DFT results

According to r2SCAN, BaLaMg2 [P4/mmm] has an on-site magnetic moment m_La of 0.13 Bohr magnetons.

According to r2SCAN+U+rVV10, SrCa2MnCl8 [P2/m] has an on-site magnetic moment m_Mn of 4.51 Bohr magnetons.

At the r2SCAN level, Y2MnCo3 [P63/mmc] shows an on-site magnetic moment m_Y of -0.36 Bohr magnetons, an on-site magnetic moment m_Mn of 3.44 Bohr magnetons and an on-site magnetic moment m_Co of 1.77 Bohr magnetons.

At the r2SCAN level, FeCoGeSi [P21] shows an on-site magnetic moment m_Fe of 1.23 Bohr magnetons, an on-site magnetic moment m_Co of 0.39 Bohr magnetons, an on-site magnetic moment m_Ge of -0.05 Bohr magnetons and an on-site magnetic moment m_Si of -0.05 Bohr magnetons.

According to r2SCAN+U, Sr2Cu3O4I2 [I4/mmm] has an on-site magnetic moment m_O of 0.08 Bohr magnetons.

At the r2SCAN level, V2CrRh [P4/mmm] shows an on-site magnetic moment m_V of 1.14 Bohr magnetons, an on-site magnetic moment m_Cr of -1.50 Bohr magnetons and an on-site magnetic moment m_Rh of 0.06 Bohr magnetons.

At the r2SCAN+U level, NaCeP4O12 [P21/c] shows an on-site magnetic moment m_Ce of 0.95 Bohr magnetons.

According to r2SCAN, TiFeNi14 [P4/mmm] has an on-site magnetic moment m_Ti of -0.28 Bohr magnetons and an on-site magnetic moment m_Fe of 3.22 Bohr magnetons.

According to r2SCAN+U+rVV10, MnH2Cl6 [C2/c] has an on-site magnetic moment m_Mn of 3.03 Bohr magnetons.

At the r2SCAN level, NiRu3Sb8 [P2/m] shows an on-site magnetic moment m_Ni of 0.04 Bohr magnetons.

At the r2SCAN level, hexagonal GdCl3 shows an on-site magnetic moment m_Gd of 6.98 Bohr magnetons.

According to r2SCAN+U, Rb3Pu(PO4)2 [C2/m] has an on-site magnetic moment m_Pu of 4.44 Bohr magnetons.

At the r2SCAN level, CoPd2Se4 [C2/m] shows an on-site magnetic moment m_Co of 1.07 Bohr magnetons.

According to r2SCAN, Rb2KNpO4 [C2/m] has an on-site magnetic moment m_Np of 1.74 Bohr magnetons.

At the r2SCAN level, Cr3Ni12Cu [P4/mmm] shows an on-site magnetic moment m_Cu of -0.03 Bohr magnetons.

At the r2SCAN level, GdIrSi [Pnma] shows an on-site magnetic moment m_Gd of 7.08 Bohr magnetons and an on-site magnetic moment m_Ir of -0.04 Bohr magnetons.